With r2SCAN, we obtain for GdP₅ (space group #11) a Gd 5d orbital occupancy per atom of 1.9, an occupied Gd 5d band center relative to the valence band maximum of -2.91 eV, a Gd 4f orbital occupancy per atom of 7.1, an occupied Gd 4f band center relative to the valence band maximum of -5.23 eV, a P 3p orbital occupancy per atom of 3.5 and an occupied P 3p band center relative to the valence band maximum of -3.86 eV.
Calculations on Hf2ZnN (space group P63/mmc) with r2SCAN yield a Hf 5d orbital occupancy per atom of 2.9, a centroid of the occupied Hf 5d PDOS (EF = 0) of -2.70 eV, a Zn 3d orbital occupancy per atom of 9.9, a centroid of the occupied Zn 3d PDOS (EF = 0) of -6.93 eV, a N 2p orbital occupancy per atom of 4.1 and a centroid of the occupied N 2p PDOS (EF = 0) of -5.68 eV.
Calculations on CN₂O₂Y₂ (space group #194) with r2SCAN yield an Y 4d orbital occupancy per atom of 1.2, an occupied Y 4d band center relative to the valence band maximum of -2.82 eV, a C 2p orbital occupancy per atom of 1.9, an occupied C 2p band center relative to the valence band maximum of -4.53 eV, an O 2p orbital occupancy per atom of 4.9 and an occupied O 2p band center relative to the valence band maximum of -2.08 eV.
Calculations on Bi₄La₈SbTe₃ (space group #166) with r2SCAN+rVV10 yield a La 5d orbital occupancy per atom of 2.0, a La 4f orbital occupancy per atom of 0.2, a centroid of the occupied La 4f PDOS (EF = 0) of -1.89 eV, a Bi 6s orbital occupancy per atom of 1.6, a centroid of the occupied Bi 6s PDOS (EF = 0) of -10.83 eV and a Bi 6p orbital occupancy per atom of 3.7.
Calculations on CaLaGe (space group P-62m) with r2SCAN yield a Ge 4p orbital occupancy per atom of 3.5 and a centroid of the occupied Ge 4p PDOS (EF = 0) of -1.58 eV.
With r2SCAN, we obtain for SbZn₂Zr₅ (space group #140) a Zr 4d orbital occupancy per atom of 3.3, a centroid of the occupied Zr 4d PDOS (EF = 0) of -1.55 eV, a Zn 3d orbital occupancy per atom of 9.9, a centroid of the occupied Zn 3d PDOS (EF = 0) of -7.11 eV, a Sb 5s orbital occupancy per atom of 1.5 and a centroid of the occupied Sb 5s PDOS (EF = 0) of -10.40 eV.
Calculations on C₃In₃Sc₄W₂ (space group #15) with r2SCAN yield a Sc 3d orbital occupancy per atom of 1.9, a centroid of the occupied Sc 3d PDOS (EF = 0) of -2.36 eV, a W 5d orbital occupancy per atom of 4.8, a centroid of the occupied W 5d PDOS (EF = 0) of -3.10 eV, an In 5s orbital occupancy per atom of 1.2 and a centroid of the occupied In 5s PDOS (EF = 0) of -5.49 eV.
Calculations on Al₄ScY (space group #216) with r2SCAN yield an Y 4d orbital occupancy per atom of 2.3, a centroid of the occupied Y 4d PDOS (EF = 0) of -1.90 eV, a Sc 3d orbital occupancy per atom of 1.8, a centroid of the occupied Sc 3d PDOS (EF = 0) of -1.34 eV, an Al 3p orbital occupancy per atom of 2.3 and a centroid of the occupied Al 3p PDOS (EF = 0) of -3.22 eV.
With r2SCAN, we obtain for LaMoP₂Ru (space group #119) a Ru 4d orbital occupancy per atom of 7.5, a centroid of the occupied Ru 4d PDOS (EF = 0) of -2.77 eV, a P 3p orbital occupancy per atom of 3.4 and a centroid of the occupied P 3p PDOS (EF = 0) of -4.48 eV.
With r2SCAN+rVV10, we obtain for Ba₃Bi₃Pd₂ (space group #63) a Bi 6p orbital occupancy per atom of 4.1 and a centroid of the occupied Bi 6p PDOS (EF = 0) of -2.08 eV.
With r2SCAN, we obtain for CuHf₂Ir (space group #11) a Hf 5d orbital occupancy per atom of 3.1, a centroid of the occupied Hf 5d PDOS (EF = 0) of -2.66 eV, an Ir 5d orbital occupancy per atom of 8.0, a centroid of the occupied Ir 5d PDOS (EF = 0) of -3.39 eV, a Cu 3d orbital occupancy per atom of 9.6 and a centroid of the occupied Cu 3d PDOS (EF = 0) of -3.66 eV.
Calculations on AlGe₄Ni₂Sc₄ (space group #12) with r2SCAN yield a Ge 4s orbital occupancy per atom of 1.4, a centroid of the occupied Ge 4s PDOS (EF = 0) of -9.20 eV, a Ge 4p orbital occupancy per atom of 3.3 and a centroid of the occupied Ge 4p PDOS (EF = 0) of -3.25 eV.